AuGa2 in P4/mmm | PBE | volume of the unit cell (Z = 1): 58.39 Å³
Au2Hf in I4/mmm, no. 139 | PBEsol | cell volume V (6 atoms): 107.7 Å³ | volume per atom: 17.95 Å³
AlInO3 in Pmn21, no. 31 | SevenNet-0 (machine-learned potential) | unit cell volume (10 atoms): 173.4 Å³
Pt2Ni2Cu5Al in C2 | SevenNet-l3i5 (machine-learned potential) | unit cell volume (20 atoms): 253.0 Å³ | volume per atom: 12.65 Å³
NiCuW2 in P4/mmm, no. 123 | revTPSS | unit cell volume: 52.49 Å³ | number of formula units Z: 1
Zn2AgSrSi2 in P-3m1, no. 164 | HSE06 | volume of the unit cell (6 atoms): 118.2 Å³
UCsO3I in Cmcm, no. 63 | r²SCAN | conventional cell volume (Z = 4): 645.4 Å³ | volume per atom: 26.89 Å³
Hf4Ba5S13 in I4/mmm, no. 139 | r²SCAN+rVV10 | unit cell volume (44 atoms): 1119 Å³ | volume per atom: 25.44 Å³
NaZnSO4F in C2/c | PBEsol | conventional cell volume: 372.9 Å³ | number of atoms in the cell: 32
Al3FeLa in Pm-3m, no. 221 | PBEsol | cell volume: 93.50 Å³ | number of formula units Z: 1 | volume per atom: 18.70 Å³
Ag2BeSnSe4 in I-42m | HSE06 | unit cell volume: 392.5 Å³ | number of formula units Z: 2
Zn11NiSc in C2/m, no. 12 | r²SCAN | cell volume: 371.8 Å³ | number of formula units Z: 2 | volume per atom: 14.30 Å³
Zr2MoSe3Te3 in Cm, no. 8 | r²SCAN+rVV10 (remark: not the ground state) | conventional cell volume (Z = 2): 491.4 Å³
RuCo47Si23B in Pm, no. 6 | r²SCAN | unit cell volume: 753.1 Å³ | number of atoms in the cell: 72 | volume per atom: 10.46 Å³
In4PdCe in Cmcm, no. 63 | r²SCAN | cell volume V (24 atoms): 571.0 Å³ | volume per atom: 23.79 Å³
MoSi3N4F4 in R3m, no. 160 | r²SCAN+rVV10 | unit cell volume (hexagonal axes): 1823 Å³ | number of atoms in the cell: 144
C5H3Cl2HgI2P in C2/c, no. 15 | MACE-MPA-0+D3(BJ) (machine-learned potential) | cell volume V: 2399 Å³ | number of atoms in the cell: 112 | volume per atom: 21.42 Å³
Mn2Ge in Fmmm, no. 69 | SevenNet-l3i5 (machine-learned potential) | conventional cell volume (24 atoms): 325.0 Å³
MgSnHg2S4 in Cm | HSE06 | volume of the conventional unit cell: 388.5 Å³ | number of formula units Z: 2 | volume per atom: 24.28 Å³
GaIr6Ru in P4/mmm, no. 123 | r²SCAN | volume of the unit cell (8 atoms): 112.9 Å³ | volume per atom: 14.11 Å³
PtPdSb in F-43m, no. 216 | LDA | cell volume V (Z = 4): 230.3 Å³
Mn2BaP2 in I4/mmm, no. 139 | B3LYP | unit cell volume (10 atoms): 230.5 Å³
ordered CsK0.5Rb0.5Te3 in Cm, no. 8 | r²SCAN | cell volume: 874.3 Å³ | number of atoms in the cell: 20
lanthanum yttriate in P-3m1, no. 164 | PBEsol | unit cell volume (Z = 2): 146.0 Å³
CoMn8 in I4/mmm, no. 139 | PBEsol (remark: not the ground state; doubtful) | volume of the conventional unit cell: 185.2 Å³ | number of atoms in the cell: 18
sodium hexafluorobismuthate in P312, no. 149 | PET-MAD-S 1.6 (machine-learned potential) | cell volume V (Z = 1): 124.0 Å³
Be2Mo2C3 in R-3m, no. 166 | r²SCAN | cell volume V (hexagonal axes): 185.2 Å³ | number of formula units Z: 3
Be2As2O7 in Pm, no. 6 | r²SCAN+rVV10 | unit cell volume: 126.5 Å³ | number of formula units Z: 1 | volume per atom: 11.50 Å³
Zn4TiHf in Pmmm, no. 47 | HSE06 | cell volume: 96.83 Å³ | number of formula units Z: 1
SrIn2I8 in I422 | r²SCAN+rVV10 | cell volume (22 atoms): 1092 Å³
ordered Zr1.5Ti0.5In in Cmmm, no. 65 | r²SCAN | volume of the unit cell (24 atoms): 516.5 Å³ | volume per atom: 21.52 Å³
TlKCl2 in P-3m1, no. 164 | PET-MAD-S 1.6 (machine-learned potential) | unit cell volume: 129.1 Å³ | number of formula units Z: 1